Simulation summary

compound & symmetry & observed & functional & result \\
\hline
barium zincate & I4̄2d & - & r2SCAN meta-GGA & density 6.19 g/cm³; energy relative to competing phases 92 meV atom⁻¹; E_coh 4.47 eV/atom \\
vanadium antimonate & C2/c & VSbO4 (P42/mnm): density = 5980 kg/m³ & r2SCAN meta-GGA & density 4.94 g/cm³; E_coh 5.11 eV/atom \\
Hg₅Pt₃Rb & P6/mmm & - & r2SCAN meta-GGA & density 13.38 g/cm³; E_coh 2.43 eV/atom; N(EF) 0.40 per eV per atom \\
RuP₈ & C2/m & - & r2SCAN meta-GGA & density 3.62 g/cm³; E_coh 3.93 eV/atom \\
ZnBaLi₂As₂ & C2/m & - & DFT (PBE) & density 4.56 g/cm³; energy relative to competing phases -14 meV atom⁻¹; E_coh 2.82 eV/atom \\
Rh₃Ca₂Sb & R3̄m & - & r2SCAN meta-GGA & density 7.43 g/cm³; E_coh 4.53 eV/atom; N(EF) 0.52 per eV per atom \\
B2 thallium chloride & - & density = 7 g/cm³ (cubic, 293 K), cohesive energy = 121.7 kcal/mol & r2SCAN meta-GGA & density 7.04 g/cm³; E_coh 2.87 eV/atom \\
TaSr₂SbO₆ & P2₁/c & - & r2SCAN meta-GGA & density 6.66 g/cm³; energy relative to competing phases 146 meV atom⁻¹; E_coh 5.84 eV/atom \\
EuSb2O4I & P4/mmm & - & r2SCAN meta-GGA & density 6.78 g/cm³; energy relative to competing phases 29 meV atom⁻¹; E_coh 4.32 eV/atom; N(EF) 0.42 per eV per atom \\
niobium tetraiodide & Cmc2₁ & density = 5.6 g/cm³ & r2SCAN+rVV10 & density 5.52 g/cm³; energy relative to competing phases -7 meV atom⁻¹; E_coh 3.09 eV/atom \\
BiNa₆TeF & Cmcm & - & r2SCAN meta-GGA & density 3.80 g/cm³; E_coh 2.54 eV/atom \\
Co₆U₅B₂ & P6/mmm & - & r2SCAN meta-GGA & density 14.61 g/cm³; energy relative to competing phases 93 meV atom⁻¹; E_coh 5.38 eV/atom; N(EF) 0.69 per eV per atom \\
Sn₃Hf₂O₁₀ & C2/m & - & r2SCAN meta-GGA & density 7.97 g/cm³; E_coh 5.91 eV/atom \\
MnLi₅N₄ & Pmmn & - & DFT (PBE) & density 2.42 g/cm³; energy relative to competing phases -31 meV atom⁻¹; E_coh 3.84 eV/atom \\
Rh₆Co₃Nb & C2/m & - & r2SCAN meta-GGA & density 10.92 g/cm³; E_coh 5.46 eV/atom; N(EF) 0.84 per eV per atom \\
CdNa₂Cl₄ & Pbam & - & r2SCAN meta-GGA & density 3.02 g/cm³; energy relative to competing phases 5 meV atom⁻¹; E_coh 2.99 eV/atom \\
MnCoBaS₄ & I4̄ & - & r2SCAN meta-GGA & density 4.04 g/cm³; E_coh 4.25 eV/atom \\
Sn₄CdK₂ & I4̄2m & - & r2SCAN meta-GGA & density 4.17 g/cm³; E_coh 2.36 eV/atom \\
lead manganite & P6₃mc & - & r2SCAN meta-GGA & density 7.54 g/cm³; energy relative to competing phases 79 meV atom⁻¹; E_coh 4.60 eV/atom \\
Cr₂CuBiO₆ & P1 & - & r2SCAN meta-GGA & density 7.30 g/cm³; energy relative to competing phases 137 meV atom⁻¹; E_coh 4.65 eV/atom; N(EF) 0.27 per eV per atom \\
sodium manganese dioxide & I4₁/a & NaMnO2 (β, Pmmn): density = 4.2 g/cm³ & DFT (PBE) & density 4.13 g/cm³; energy relative to competing phases 67 meV atom⁻¹; E_coh 4.47 eV/atom \\
NiCo₃Zr₂ & R3̄m & - & r2SCAN meta-GGA & density 8.26 g/cm³; energy relative to competing phases 36 meV atom⁻¹; E_coh 5.30 eV/atom; N(EF) 0.86 per eV per atom \\
YbLi₄As₂ & R3̄m & - & r2SCAN meta-GGA & density 4.75 g/cm³; energy relative to competing phases 10 meV atom⁻¹; E_coh 2.98 eV/atom; N(EF) 0.41 per eV per atom \\
Li2Sr & Fd-3m & - & r2SCAN meta-GGA & density 1.69 g/cm³; energy relative to competing phases 8 meV atom⁻¹; E_coh 1.65 eV/atom; N(EF) 0.89 per eV per atom \\